With PET-OMat-S (machine-learned potential), we obtain for Pt8Ni (I4/mmm) a volume of 15.1 Å³ per atom.
Calculations on Na2SnF6 (P42/mnm) with r2SCAN yield a dimensionless Fröhlich coupling strength for electrons of 4.47, an electron polaron binding energy E_p of 212 meV, a polaron effective mass m*_p (electron) of 2.1 mₑ, a hole polaron coupling constant (Froehlich alpha) of 12.9 and a mean LO phonon frequency ω_LO of 44 meV.
Calculations on CoNi3 (Pmmm) with r2SCAN yield a magnetic polarization J of 1.10 T and a spin polarization at E_F of -73 %. As measured, Co0.25Ni0.75 (alloy, fcc, Fm-3m) has a saturation moment per atom of 0.876 μB (298 K).
Calculations on AuSb4 (P21/c) with r2SCAN+rVV10 yield a mean Bader charge on gold atoms of -0.55 e and a mean Bader charge on antimony atoms of 0.14 e.
With r2SCAN+rVV10 shifted to the HSE06 gap, we obtain for Cs2TlInCl4 (P2/m) an index of refraction for 589 nm light polarized perpendicular to the bc-plane of 1.87, a refractive index n_c at 589 nm of 1.88 and a refractive index for 589 nm light polarised parallel to the b-axis of 1.88.
With PBEsol, we obtain for Cs2VCl5Br (I4mm) (remark: doubtful: the average over energy may be far from the value at the Fermi level itself, and can even change the other way) a density of states within about 0.2 eV of the Fermi energy of 0.818 states/eV per atom.
Calculations on TaN on top of ZnTe(110) with r2SCAN with HSE06 band edges (remark: this method failed a lab check: a barrier's change between two contacts on one III–V crystal; this method failed a lab check: a barrier's change between two nitrides or other such compounds on Si or Ge) yield an n-SBH of 0.922 eV and a p-SBH of 1.04 eV.
With r2SCAN, we obtain for BaYPt2P2 (P-3m1) a plasma frequency of 3.87 eV, a r.m.s. Fermi speed of 8.02 ×10⁵ m/s, a ρ·λ of 26.9 ×10⁻¹⁶ Ω m², a lowest plasma frequency ω_p of 0.63 eV, a ħω_p (max) of 4.72 eV and a best-axis ρλ of 18.1 ×10⁻¹⁶ Ω m².
Calculations on Mg2SnHg3Se3Te3 (Cm) (with the lattice vectors of Mg2ZnHg3Se3Te3) with HSE06 yield a lowest zone-center optical phonon frequency (negative if imaginary) of 21.28 1/cm.
With a dielectric-dependent hybrid with spin–orbit coupling, we obtain for the interface of KNbO3 with SrSn0.5Hf0.5O3 grown on SrSn0.5Hf0.5O3(001) a valence band lineup (KNbO3 measured from SrSn0.5Hf0.5O3) of 0.868 eV, a computed bandgap of KNbO3 of 2.757 eV and a computed bandgap of SrSn0.5Hf0.5O3 of 6.754 eV.
With LDA, we obtain for Mg2PH (R-3m) a volume of 13.9 Å³ per atom.
With r2SCAN, we obtain for Sc2TiNiIr2Al3 (Amm2) a reflectance at a wavelength of 450 nm of 53 %, a reflectance at a wavelength of 550 nm of 51 %, a reflectance at a wavelength of 633 nm of 54 % and a reflectance at a wavelength of 650 nm of 55 %.
Calculations on PbTiP2O8 (C2/m) with r2SCAN yield a crystallographic density D_x of 4.695 g/cm3, an average nearest-neighbor distance ⟨d_NN⟩ of 1.650 Å, an a of 8.163 Å, a b lattice parameter of 5.216 Å, a lattice parameter c of 7.404 Å and a ∠(a, c) of the conventional cell of 93.09 °.
With r2SCAN+rVV10, we obtain for LaSnTe3 (C2/m) an elastic shear modulus of 9.6 GPa, a modulus of elasticity in tension of 26.4 GPa, a Poisson's ratio σ of 0.37, a crystallographic density D_x of 5.99 g/cm3, a bulk modulus B of 33.7 GPa and an elastic anisotropy (universal index) of 8.4.
With r2SCAN, we obtain for the MnPt2 (116) surface (I41/amd) a γ_surf of 1.76 J m⁻².
With r2SCAN+U and HSE06, we obtain for langasite Ba3Fe3TaSi2O14 a largest thickness-shear coupling k² of 5.3 %, a maximum e_31,f of a clamped film of 0.66 C/m2 and a highest piezoelectric harvester figure of merit of 4.1 GPa.
With HSE06 with spin–orbit coupling, we obtain for holes in Pt4SeS3 (P-4m2) a thermopower at 900 K for a doping level of 1e+18 cm⁻³ of 755 μV K⁻¹, a thermopower at 900 K for a doping level of 1e+19 cm⁻³ of 559 μV K⁻¹, a thermopower at 900 K for a doping level of 1e+20 cm⁻³ of 367 μV K⁻¹ and a thermopower at 900 K for a doping level of 1e+21 cm⁻³ of 195 μV K⁻¹.
Calculations on Ag2ScAlO4 (P2/m) with r2SCAN yield a ΔE_f of -2.29 eV/atom.
Calculations on BiMoSbSe5 (P-1) with r2SCAN+rVV10 yield a crystallographic density D_x of 6.65 g/cm3, a ΔE vs. competing phases of 46 meV/atom and a cohesive energy of 3.57 eV/atom.
Calculations on Li2Ge2O5 (Ccc2) with r2SCAN yield an incompressibility of 70 GPa.
With r2SCAN with HSE06 band edges, we obtain for a film of Be on a-SiO2 (remark: a learned potential made the glass; doubtful) a p-SBH of 5.457 eV.
With r2SCAN, we obtain for Y2Pt3Zn (P63/mmc) a single-crystal elastic constant C11 of 267 GPa, a single-crystal elastic constant C12 of 81.9 GPa, a single-crystal elastic constant C13 of 97.2 GPa, a single-crystal elastic constant C33 of 261 GPa and a single-crystal elastic constant C44 of 39.8 GPa.
Calculations on NaCdAsO4 (Pnma) with HSE06 yield a high-frequency dielectric constant of 2.92, a real part of the refractive index of 1.71, a birefringence δ of 0.018, a sub-gap reflectivity R of 0.068 and an electronic dipole polarizability of 8.92 Å³ per formula unit.
Calculations on a random alloy of Sc2Te1.875Se1.125 (Fddd) with r2SCAN+rVV10 yield a volume of 27.5 Å³ per atom.
Calculations on RuBi4I2 (I4/m) with HSE06 with spin–orbit coupling yield an a-axis Seebeck coefficient α_a (undoped, T = 600 K) of -490 μV K⁻¹, an a-axis Seebeck coefficient α_a (undoped, T = 900 K) of -383 μV K⁻¹, an intrinsic S_cc(600 K) of -459 μV K⁻¹ and an intrinsic S_cc(900 K) of -358 μV K⁻¹.
With r2SCAN, we obtain for ScAg5Zn6 (Immm) (remark: metallic, and in good metals electrons carry most of the heat) a B/G ratio of 3.92, a longitudinal elastic wave velocity (v_l) of 3.93 km s⁻¹, a transverse elastic wave velocity v_t of 1.71 km s⁻¹, a Debye-averaged speed of sound of 1.93 km s⁻¹, a θ_D of 228 K and a minimum phonon thermal conductivity of 0.64 W/(m·K).
Calculations on Pd8Sb (I4/mmm) with r2SCAN yield a Fermi-level density of states g(E_F) in the presence of SOC of 0.98 per eV per atom.
With r2SCAN, we obtain for LaPaC2 (R-3m) a net spin moment of 0.00 μB per atom.
With r2SCAN, we obtain for RbAu(SO4)2 (P-1) an elastic shear modulus of 11.9 GPa, a modulus of elasticity in tension of 30.5 GPa, a Poisson's ratio σ of 0.28, a crystallographic density D_x of 4.43 g/cm3, a bulk modulus B of 20.6 GPa and an elastic anisotropy (universal index) of 1.7.
With r2SCAN, we obtain for Ca2PtZn (Amm2) a ΔE_f of -0.70 eV/atom.
With r2SCAN+rVV10, we obtain for La2SnP (Cmcm) a volume of 29.9 Å³ per atom.
Calculations on MnCo4Tl2In (Pmmm) with HLE17 yield a computed E_gap of 0.00 eV.